{"compound": "rubidium auride", "space_group": "No. 221", "system": "carriers: holes", "method": "PBEsol, with HSE06's band energies", "mobility of holes along the most favourable axis, computed using full matrix elements [cm²/Vs]": 280, "μ(m*_DOS/m_0)^(3/2) for holes [cm²/Vs]": 16, "momentum relaxation time τ_m for holes [fs]": 25, "p-type Seebeck coefficient magnitude predicted by that model for 10¹⁸ carriers/cm³ [uV/K]": 260, "percentage of hole resistivity due to acoustic phonon scattering (rounded to the nearest 5%) [%]": 0.00, "density of states effective mass m*_d of holes from HSE06 bands [mₑ]": 0.15}